First-principles data

Compound  Symmetry  Functional  Result
TiO₂  C2/m  HSE06  unit cell volume (Z = 6) 209.4 Å³
Ba2HfOS3  Immm  r²SCAN  unit cell volume (Z = 2) 339.5 Å³
Pd₂ThLu  Amm2  PBEsol  unit cell volume (8 atoms) 176.2 Å³; volume per atom 22.03 Å³
Sn₄CGe₃  P3m1  PBEsol  unit cell volume 200.7 Å³; number of formula units Z 1; volume per atom 25.09 Å³